DFT results

- Cd3Hg3S3TeSe2 in P31m: Stillinger-Weber (force field) conventional cell volume (12 atoms) 327.0 Å³
- La2NiTiO6 in P21/m: PBE cell volume V (Z = 2) 248.0 Å³
- ScIn3AlN5 in Imm2: SevenNet-l3i5 (machine-learned potential) cell volume 291.5 Å³, number of atoms in the cell 20
- CaLa2Pt3 in P4/mmm: HSE06 cell volume (6 atoms) 141.3 Å³, volume per atom 23.55 Å³
- PbF3 in Fm-3m: SCAN+rVV10 unit cell volume 718.1 Å³, number of atoms in the cell 32
- MgSbS in Pmn21: PBEsol volume of the conventional unit cell 135.3 Å³, number of formula units Z 2
- SrCa2Rh in Pnma: r2SCAN unit-cell volume (Z = 4) 505.1 Å³
- Mg2GaAlIn2O8 in Cm: MACE-MPA-0 (machine-learned potential) cell volume 324.9 Å³, number of atoms in the cell 28, volume per atom 11.60 Å³
- HfZrTi2O8 in Pmm2: PBEsol volume of the conventional unit cell (12 atoms) 123.8 Å³
- Ag2InAlTe4 in I-4: r2SCAN+rVV10 volume of the unit cell 509.0 Å³, number of formula units Z 2
- WGe2 in P6222: PET-OMAD-S (machine-learned potential) cell volume (9 atoms) 134.0 Å³
- LaSO in Cmce: r2SCAN unit cell volume 469.4 Å³, number of formula units Z 8, volume per atom 19.56 Å³
- Zr5NbC2As2 in Amm2: PBEsol unit cell volume 328.2 Å³, number of atoms in the cell 20
- CaMg2F6 in P-31m: r2SCAN cell volume (9 atoms) 112.1 Å³
- CaHOF in Pmn21: rMS-RPBEl cell volume 104.7 Å³, number of formula units Z 2
- La3YAu4Ge4 in C2/m: PBEsol unit cell volume (24 atoms) 540.9 Å³
- Mn3Pt4Ni4 in Immm: PBEsol unit-cell volume 278.8 Å³, number of formula units Z 2, volume per atom 12.67 Å³
- Lu4SnGeTe2 in I-4: MACE-MPA-0 (machine-learned potential) volume of the unit cell 603.9 Å³, number of formula units Z 2
- Ta3Hf3C2N in P3: SevenNet-l3i5 (machine-learned potential) conventional cell volume 135.3 Å³, number of formula units Z 1
- C12H16CdN2O8 in C2/m: r2SCAN+D3(BJ) unit cell volume (Z = 2) 733.9 Å³
- Ca24AuHf3O32 in P4/mmm: r2SCAN cell volume V (60 atoms) 863.4 Å³
- W2CrTeO12 in Imm2: PBEsol unit cell volume 426.0 Å³, number of atoms in the cell 32
- LaCo4AlO3N in P4mm: r2SCAN conventional cell volume 113.7 Å³, number of formula units Z 1
- GdRuP in P4/nmm: r2SCAN unit cell volume 110.9 Å³, number of formula units Z 2
- RbAlPH in P63mc: PET-OMat-S (machine-learned potential) cell volume 177.2 Å³, number of formula units Z 2
- WCr2 in P63/mmc: PBEsol unit-cell volume (12 atoms) 152.9 Å³, volume per atom 12.74 Å³
- Lu2GeBr2 in P-3m1: PET-OMAD-S+D3(BJ) (machine-learned potential) conventional cell volume 124.0 Å³, number of atoms in the cell 5
- kiddcreekite Cu6SnWS8: r2SCAN unit cell volume 1262 Å³, number of formula units Z 4, volume per atom 19.72 Å³
- ScGaO3 in R32: CHGNet 0.3.0 (machine-learned potential) conventional cell volume (hexagonal axes, Z = 6) 330.0 Å³
- AlB5N6 in P-62m: rVV10 volume of the conventional unit cell 118.1 Å³, number of atoms in the cell 12
- SrZrN2 in R-3m: r2SCANh volume of the conventional unit cell (hexagonal axes) 174.0 Å³, number of formula units Z 3
- Cd2Hg8SeS3Te6 in Pm: Stillinger-Weber (force field) unit cell volume 606.8 Å³, number of formula units Z 1